SnTa₂S₄Se₂ (space group C2/m); HSE06+D3(BJ); unit cell volume: 362.1 Å³; number of formula units Z: 2; volume per atom: 20.11 Å³
Ba₄PtTi₃O₁₂ (space group R3̄m); DFT-PBEsol; volume of the conventional unit cell (hexagonal axes): 797.4 Å³; number of formula units Z: 3
YPtP (space group P6̄m2); DFT-r2SCAN; unit-cell volume (Z = 1): 57.09 Å³
Cd₅ZnS₆ (space group R3); MACE-MPA-0 (machine-learned potential); volume of the unit cell (hexagonal axes): 905.3 Å³; number of atoms in the cell: 36; volume per atom: 25.15 Å³
CoRh₃O₆ (space group R3); r²SCAN+U; unit cell volume (hexagonal axes): 312.9 Å³; number of formula units Z: 3
AlInGa₄P₂As₄ (space group C222); DFT-PBEsol; unit cell volume: 542.9 Å³; number of atoms in the cell: 24; volume per atom: 22.62 Å³
LaAu₂InO₄ (space group P3̄); DFT-r2SCAN; cell volume V (Z = 6): 770.9 Å³
Li₂Pt₃B (space group P4₃32); DFT-r2SCAN; unit cell volume: 312.7 Å³; number of atoms in the cell: 24; volume per atom: 13.03 Å³